Computed values

Calculations on monoclinic CaYCuTe<sub>3</sub> (P2<sub>1</sub>/m, #11) with r2SCAN+rVV10 yield a max. phonon frequency of 213 cm^-1, a highest Γ-point LO phonon wavenumber of 213 cm^-1, a mean phonon frequency of 115 cm^-1, a Debye temperature from the mean lattice vibrational frequency of 221 K, a largest gap in the phonon spectrum of 0 cm^-1 and an energy of zero-point lattice vibrations of 21.4 meV/atom. With DFT-r2SCAN, we obtain for orthorhombic CaB<sub>3</sub>O<sub>5</sub>(OH) (Pna2<sub>1</sub>, #33) a max. EO coefficient r<sub>ij</sub> of 1.42 pm/V, a largest product of the cubed refractive index and the Pockels coefficient of 6.17 pm/V and a maximum electro-optic figure of merit n³r/ε (ε along the field) of 0.88 pm/V. With DFT-r2SCAN, we obtain for a small hole polaron in tetragonal AgGaGeS<sub>4</sub> (I-4, #82) a trapping energy of 0.06 eV, a level position above the VBM of 0.45 eV and a strain energy of the distorted lattice of 0.39 eV. With PBEsol+DMFT, we obtain for PdSe2F (C2221) a largest long-lived d-shell local moment in the paramagnetic state of 0.107 Bohr magnetons, a largest instantaneous d-electron local moment of 0.943 Bohr magnetons and a quasiparticle mass enhancement of 1.120. With PBE0, we obtain for C on Al's site next to Hf on Al's site in α-Al2O3 (R-3c) (remark: C_Al–Hf_Al(-2) has rearranged away from the named sites; the host may rearrange around C_Al(-3)) a binding energy E<sub>b</sub> (C<sub>Al</sub><sup>3-</sup> + Hf<sub>Al</sub><sup>+</sup> ⇌ (C<sub>Al</sub>–Hf<sub>Al</sub>)<sup>2-</sup>, positive if bound) of 2.42 eV. With DFT-r2SCAN, we obtain for cubic Sc<sub>6</sub>Pt<sub>13</sub>In<sub>4</sub> (Im-3m, #229) an average Bader charge of Sc of 1.69 e, an average Bader charge of Pt of -0.96 e and an average Bader charge of In of 0.58 e. With DFT-r2SCAN, we obtain for the (10-10) facet of hexagonal SrCo<sub>2</sub>Al<sub>9</sub> (P6/mmm, #191) (terminated by 2 Al, with Co beneath and, on the other side, SrAl-terminated, with 2 Al beneath) a mean surface energy γ of 1.39 J/m^2 and a mean tensile surface stress averaged over in-plane directions of 0.8 N/m. With DFT-PBEsol, we obtain for monoclinic Ag<sub>4</sub>Pb (C2/m, #12) (remark: doubtful: the cells may differ in a second way, such as a distortion that only some of them made, so their differences needn't come from the stated change) a mean density of states in a window of roughly ±0.2 eV centred on E<sub>F</sub> of 0.249 states/eV per atom. Calculations on conduction electrons in ilmenite-type CdGeO<sub>3</sub> with HSE06+SOC yield a 600 K Seebeck coefficient when doped to 1e+18 carriers per cubic centimeter of -402 uV/K, a 600 K Seebeck coefficient when doped to 1e+19 carriers per cubic centimeter of -212 uV/K and a 600 K Seebeck coefficient when doped to 1e+20 carriers per cubic centimeter of -69 uV/K. Calculations on CsAgGeF6 (P312) with r2SCAN+rVV10 yield a magnetization M of 0.00 Bohr magnetons per atom. With r2SCAN+U shifted to the HSE06 gap, we obtain for perovskite YTiO<sub>3</sub> (Pnma, #62) a refractive index n<sub>a</sub> at 589 nm of 2.50, a refractive index n<sub>b</sub> at 589 nm of 2.27 and a refractive index n in the crystallographic c direction at λ = 589 nm of 2.51. Calculations on rhombohedral Gd<sub>6</sub>NpO<sub>12</sub> (R-3, #148) with r2SCAN+U yield a d<sub>NN</sub>(Np–O) of 2.08 angstrom and a d<sub>NN</sub>(Gd–O) of 2.25 angstrom. Calculations on the (20-1) facet of monoclinic Ca<sub>3</sub>Zn<sub>2</sub>Al<sub>4</sub> (C2/m, #12) (terminated by a half-occupied layer of Ca, with Zn beneath) with DFT-r2SCAN yield a work function of 2.87 eV. Calculations on tetragonal Ca<sub>3</sub>YPd<sub>4</sub> (P4/mmm, #123) with DFT-r2SCAN yield a d<sub>NN</sub>(Y–Pd) of 2.96 angstrom and a d<sub>NN</sub>(Ca–Pd) of 3.03 angstrom. With DFT-r2SCAN, we obtain for monoclinic Zr<sub>4</sub>CuSi<sub>4</sub> (C2/m, #12) a ΔE<sub>f</sub> of -0.89 eV/atom. With DFT-r2SCAN, we obtain for monoclinic Ba(BF<sub>4</sub>)<sub>2</sub> (C2/m, #12) (remark: without LO-TO splitting) a top zone-centre optical mode of 1108 cm^-1. With DFT-r2SCAN, we obtain for Ti4Rh3Pt2 (C2/m) an intraband plasma frequency of 2.89 eV, an rms Fermi velocity ⟨v_F²⟩^(1/2) of 2.93 ×10⁵ m/s, a resistivity–mean free path product (ρλ) of 19.4 ×10⁻¹⁶ Ω m², a minimum plasma energy ħω_p of 2.17 eV, a ħω_p (max) of 3.66 eV and a product of resistivity and electron mean free path along the most favourable axis of 12.6 ×10⁻¹⁶ Ω m². With DFT-r2SCAN, we obtain for rhombohedral Ba<sub>3</sub>Mg<sub>7</sub>Zn<sub>2</sub> (R-3m, #166) a wavelength at the reflectance minimum of 420 nm and a reflectivity at the bottom of the spectral dip of 60 %. With DD-r2SCANH, we obtain for CsLuGaF7 (Amm2) a theoretical band gap of 10.16 eV. Calculations on Nb<sub>Ag</sub> in orthorhombic Ag<sub>2</sub>GeSeS<sub>2</sub> (Cmc2<sub>1</sub>, #36) with the study of a defect (r2SCAN, against HSE06's band edges) yield a defect formation energy at mid-gap under the most favorable growth conditions of 2.66 eV. With DFT-r2SCAN, we obtain for tetragonal BaPtIn<sub>6</sub> (P4/mmm, #123) a principal EFG component V<sub>zz</sub> at the Ba site of 5.12 ×10²¹ V/m², a η of the EFG at Ba of 0.00, a Ba quadrupolar coupling constant C<sub>Q</sub> (absolute value) of 29.2 MHz and a maximum barium nuclear quadrupole resonance (NQR) frequency of 14.6 MHz. Calculations on orthorhombic Ca<sub>2</sub>ZnBiSb (Cmc2<sub>1</sub>, #36) with r2SCAN+rVV10 and r2SCAN (remark: signs depend on the cell's orientation) yield an e15 coefficient of -0.08 C/m², an e24 coefficient of -0.20 C/m², an e31 coefficient of -0.31 C/m², an e32 coefficient of -0.58 C/m² and an e33 coefficient of 1.28 C/m². With DFT-r2SCAN, we obtain for AgRuSbO6 (C2/c) a magnetization M of 0.22 Bohr magnetons per atom. Calculations on Sr2BiPdO6 (P21/c) with DFT-r2SCAN yield an intraband plasma frequency of 2.49 eV, an rms Fermi velocity ⟨v_F²⟩^(1/2) of 4.28 ×10⁵ m/s, a resistivity–mean free path product (ρλ) of 34.6 ×10⁻¹⁶ Ω m², a minimum plasma energy ħω_p of 2.44 eV, a ħω_p (max) of 2.57 eV and a product of resistivity and electron mean free path along the most favourable axis of 33.4 ×10⁻¹⁶ Ω m².